crystal	space group	theory	result	experimental value
Al3InSb4	#215	r2SCAN meta-GGA	volume per atom 31 A^3/atom	-
Sr2Pd4Bi3	Cmce	r2SCAN meta-GGA	avg. Bader vol. (Sr) 19.5 Å3; avg. Bader vol. (Pd) 22.9 Å3; avg. Bader vol. (Bi) 27.8 Å3	-
beta-Ag2Te	P21/c	HSEsol	ΔEf -0.1 eV/atom	formation enthalpy -36 kJ/mol (monoclinic, 298 K)
C12H13NO3	#4	HSE06 hybrid DFT	calculated VBM–CBM gap 4.3 eV	-